Computed values

At the r2SCAN+rVV10 level, C6H18Cr2N12 (R-3) shows a conduction-band effective mass of 3.85 m_e.
According to r2SCAN, TiMnO4 (P21/c) (+2% biaxial strain in the (001) plane, other dimensions held) (remark: doubtful) has a conduction-band effective mass of 0.62 m_e.
At the r2SCAN+rVV10 level, CaCs6S4 (P6_3mc, no. 186) shows a conduction-band effective mass of 0.58 m_e.
At the r2SCAN+rVV10 level, BrCl3K2Pd (Amm2, no. 38) shows a conduction-band effective mass of 0.95 m_e.
At the r2SCAN level, Hf3O8Sn (P2, no. 3) shows a conduction-band effective mass of 1.10 m_e.
At the r2SCAN+U+rVV10 level, Cl6Fr2NaV (Fm-3m, no. 225) shows a conduction-band effective mass of 23.00 m_e.
At the optB88-vdW level, BaAl2S4 (I422) shows a conduction-band effective mass of 0.45 m_e.
According to r2SCAN, without spin-orbit coupling, over all directions, diyttrium tritelluride (Y2Te3) (Immm, no. 71) has a conduction-band effective mass of 0.32 m_e.